According to r2SCAN+rVV10, MgAgSb (F-43m) has an rms atomic displacement of magnesium per Cartesian direction at 298 K of 0.138 Å, an rms atomic displacement of silver per Cartesian direction at 298 K of 0.133 Å and an rms atomic displacement of antimony per Cartesian direction at 298 K of 0.116 Å.

At the r2SCAN+U level, Fe2CuSr3O8 (Pmm2) shows an rms atomic displacement of strontium per Cartesian direction at 298 K of 0.079 Å, an rms atomic displacement of copper per Cartesian direction at 298 K of 0.069 Å, an rms atomic displacement of iron per Cartesian direction at 298 K of 0.061 Å and an rms atomic displacement of oxygen per Cartesian direction at 298 K of 0.100 Å.

According to r2SCAN meta-GGA, K2CdO2 (Pbcn) has an rms atomic displacement of potassium per Cartesian direction at 298 K of 0.140 Å, an rms atomic displacement of cadmium per Cartesian direction at 298 K of 0.110 Å and an rms atomic displacement of oxygen per Cartesian direction at 298 K of 0.123 Å.

According to r2SCAN meta-GGA, BaSbF5 (Pbcm) has an rms atomic displacement of barium per Cartesian direction at 298 K of 0.101 Å, an rms atomic displacement of antimony per Cartesian direction at 298 K of 0.112 Å and an rms atomic displacement of fluorine per Cartesian direction at 298 K of 0.156 Å.

At the r2SCAN meta-GGA level, Ti6CN2 (P4_2/mnm) shows an rms atomic displacement of titanium per Cartesian direction at 298 K of 0.058 Å, an rms atomic displacement of carbon per Cartesian direction at 298 K of 0.063 Å and an rms atomic displacement of nitrogen per Cartesian direction at 298 K of 0.061 Å.

According to r2SCAN meta-GGA, RuMgNd2O6 (P2_1/c) has an rms atomic displacement of neodymium per Cartesian direction at 298 K of 0.077 Å, an rms atomic displacement of magnesium per Cartesian direction at 298 K of 0.072 Å, an rms atomic displacement of ruthenium per Cartesian direction at 298 K of 0.059 Å and an rms atomic displacement of oxygen per Cartesian direction at 298 K of 0.084 Å.

At the r2SCAN meta-GGA level, CaO2 (Pna2_1) shows an rms atomic displacement of calcium per Cartesian direction at 298 K of 0.078 Å and an rms atomic displacement of oxygen per Cartesian direction at 298 K of 0.089 Å.

At the r2SCAN meta-GGA level, Ta3S2 (Aem2) shows an rms atomic displacement of tantalum per Cartesian direction at 298 K of 0.057 Å and an rms atomic displacement of sulfur per Cartesian direction at 298 K of 0.068 Å.

At the r2SCAN meta-GGA level, Sc2Ba3O5Se (P4/mmm) shows an rms atomic displacement of barium per Cartesian direction at 298 K of 0.089 Å, an rms atomic displacement of scandium per Cartesian direction at 298 K of 0.070 Å, an rms atomic displacement of oxygen per Cartesian direction at 298 K of 0.096 Å and an rms atomic displacement of selenium per Cartesian direction at 298 K of 0.107 Å.

At the r2SCAN+rVV10 level, Gd2BaTe4 (Pnma) shows an rms atomic displacement of barium per Cartesian direction at 298 K of 0.112 Å, an rms atomic displacement of gadolinium per Cartesian direction at 298 K of 0.104 Å and an rms atomic displacement of tellurium per Cartesian direction at 298 K of 0.106 Å.

According to r2SCAN+rVV10, PdPS (Pbcn) has an rms atomic displacement of palladium per Cartesian direction at 298 K of 0.083 Å, an rms atomic displacement of phosphorus per Cartesian direction at 298 K of 0.081 Å and an rms atomic displacement of sulfur per Cartesian direction at 298 K of 0.086 Å.

At the r2SCAN meta-GGA level, Ba2(CO3)F2 (Pbcn) shows an rms atomic displacement of barium per Cartesian direction at 298 K of 0.095 Å, an rms atomic displacement of carbon per Cartesian direction at 298 K of 0.098 Å, an rms atomic displacement of oxygen per Cartesian direction at 298 K of 0.124 Å and an rms atomic displacement of fluorine per Cartesian direction at 298 K of 0.117 Å.

At the r2SCAN+rVV10 level, anti-CdCl2-type Y2C shows an rms atomic displacement of yttrium per Cartesian direction at 298 K of 0.076 Å and an rms atomic displacement of carbon per Cartesian direction at 298 K of 0.086 Å.

According to r2SCAN meta-GGA, AlNiY3S7 (P6_3) has an rms atomic displacement of yttrium per Cartesian direction at 298 K of 0.090 Å, an rms atomic displacement of nickel per Cartesian direction at 298 K of 0.091 Å, an rms atomic displacement of aluminum per Cartesian direction at 298 K of 0.087 Å and an rms atomic displacement of sulfur per Cartesian direction at 298 K of 0.088 Å.

At the r2SCAN+U level, cubic RbNiF3 (Pm-3m) shows an rms atomic displacement of rubidium per Cartesian direction at 298 K of 0.095 Å, an rms atomic displacement of nickel per Cartesian direction at 298 K of 0.070 Å and an rms atomic displacement of fluorine per Cartesian direction at 298 K of 0.098 Å.

According to r2SCAN+rVV10, Ga2TeS2 (I4_1md) has an rms atomic displacement of gallium per Cartesian direction at 298 K of 0.108 Å, an rms atomic displacement of tellurium per Cartesian direction at 298 K of 0.131 Å and an rms atomic displacement of sulfur per Cartesian direction at 298 K of 0.105 Å.

According to r2SCAN meta-GGA, L21 InAg2Sm has an rms atomic displacement of samarium per Cartesian direction at 298 K of 0.106 Å, an rms atomic displacement of silver per Cartesian direction at 298 K of 0.136 Å and an rms atomic displacement of indium per Cartesian direction at 298 K of 0.101 Å.

At the r2SCAN meta-GGA level, MgNi2Sn (Fm-3m) shows an rms atomic displacement of magnesium per Cartesian direction at 298 K of 0.086 Å, an rms atomic displacement of nickel per Cartesian direction at 298 K of 0.103 Å and an rms atomic displacement of tin per Cartesian direction at 298 K of 0.077 Å.

According to r2SCAN meta-GGA, stetindite (CeSiO4) has an rms atomic displacement of cerium per Cartesian direction at 298 K of 0.062 Å, an rms atomic displacement of silicon per Cartesian direction at 298 K of 0.063 Å and an rms atomic displacement of oxygen per Cartesian direction at 298 K of 0.086 Å.

According to r2SCAN+U, NiMg4O5 (C2/m) has an rms atomic displacement of magnesium per Cartesian direction at 298 K of 0.063 Å, an rms atomic displacement of nickel per Cartesian direction at 298 K of 0.058 Å and an rms atomic displacement of oxygen per Cartesian direction at 298 K of 0.063 Å.

According to r2SCAN meta-GGA, K3Ta3O6(BO3)2 (P-62m) has an rms atomic displacement of potassium per Cartesian direction at 298 K of 0.119 Å, an rms atomic displacement of tantalum per Cartesian direction at 298 K of 0.058 Å, an rms atomic displacement of boron per Cartesian direction at 298 K of 0.074 Å and an rms atomic displacement of oxygen per Cartesian direction at 298 K of 0.106 Å.

According to r2SCAN meta-GGA, IrZnAgF6 (P-31c) has an rms atomic displacement of silver per Cartesian direction at 298 K of 0.127 Å, an rms atomic displacement of zinc per Cartesian direction at 298 K of 0.125 Å, an rms atomic displacement of iridium per Cartesian direction at 298 K of 0.110 Å and an rms atomic displacement of fluorine per Cartesian direction at 298 K of 0.147 Å.

At the r2SCAN+rVV10 level, In2Ba4Te2S5 (P4/mbm) shows an rms atomic displacement of barium per Cartesian direction at 298 K of 0.107 Å, an rms atomic displacement of indium per Cartesian direction at 298 K of 0.105 Å, an rms atomic displacement of tellurium per Cartesian direction at 298 K of 0.112 Å and an rms atomic displacement of sulfur per Cartesian direction at 298 K of 0.111 Å.